Simulation summary

Task: estimate the HSE result for MnS (manganese sulfide) (space group I-4m2, no. 119).
Answer: net magnetic moment 0.00 μB/formula unit

Task: estimate the GGA-PBE result for BaGeSi (space group P213).
Answer: net magnetic moment 0.00 μB/formula unit

Task: estimate the r2SCAN+U result for V₂O₃F (space group Pc, no. 7).
Answer: net magnetic moment 3.0 μB/formula unit

Task: estimate the r²SCAN result for CaNi3Mn4O12 (space group R3).
Answer: net magnetic moment 6.0 μB/formula unit